Calculated properties

When electron transport in lanthanum copper oxytelluride (LaCuOTe) (P4/nmm, no. 129) is calculated with r2SCAN + spin-orbit coupling, the (PF/τ)_max (300 K, abs(S) ≥ 100 μV/K) is 3.9 ×10¹⁰ W/(m K² s).
When free holes in Zr<sub>2</sub>RuPdSb<sub>2</sub> (I-42d, no. 122) is calculated with r2SCAN + spin-orbit coupling (remark: The undoped crystal's own electrons and holes change the coefficient by 10 μV/K or more up to 10¹⁹ per cm³ at 900 K, and the second set's often at heavier doping and lower temperature too. Those values hang on the gap, and on giving electrons and holes the same relaxation time. HSE06 gives these bands a gap of 1.14 eV), the (PF/τ)_max (300 K) is 28 ×10¹⁰ W/(m K² s), the (PF/τ)_max (600 K) is 66 ×10¹⁰ W/(m K² s) and the (PF/τ)_max (900 K) is 87 ×10¹⁰ W/(m K² s).
When free holes in BiInTe<sub>3</sub> (P2<sub>1</sub>/m, no. 11) is calculated with HSE06 + spin-orbit coupling, the (PF/τ)_max (300 K) is 10 ×10¹⁰ W/(m K² s), the (PF/τ)_max (600 K) is 15 ×10¹⁰ W/(m K² s) and the (PF/τ)_max (900 K) is 26 ×10¹⁰ W/(m K² s).
We ran HSE06 + spin-orbit coupling on electrons in LaBi5O9 (Cm) and found that its (PF/τ)_max (300 K) is 6.7 ×10¹⁰ W/(m K² s), its (PF/τ)_max (600 K) is 14 ×10¹⁰ W/(m K² s) and its (PF/τ)_max (900 K) is 23 ×10¹⁰ W/(m K² s).
When free holes in BiGa<sub>2</sub>BO<sub>6</sub> (C2/c, no. 15) is calculated with HSE06 + spin-orbit coupling, the (PF/τ)_max (300 K) is 8.8 ×10¹⁰ W/(m K² s), the (PF/τ)_max (600 K) is 16 ×10¹⁰ W/(m K² s) and the (PF/τ)_max (900 K) is 19 ×10¹⁰ W/(m K² s).